DFT results

CoIn₆Bi₂ intermetallic [P6̄2m] by LDA -> density of states within about 0.2 eV of the Fermi level 0.589 states/eV per atom
KCsLiVTe4 [I-4] by PBEsol -> volume 37.3 Å³/atom
Rh₂Ge–N-terminated diamond(001) interface by r2SCAN with HSE06 band edges (remark: this method failed its lab check) -> electron barrier 3.19 eV, hole barrier 2.10 eV
BaCo6As4 [I4/mmm] by r²SCAN -> field gradient Vzz (Ba) -11.3 ×10²¹ V/m², field gradient's asymmetry (Ba) 0.00, quadrupole coupling size (Ba) 64.5 MHz, highest NQR line (Ba) 32.3 MHz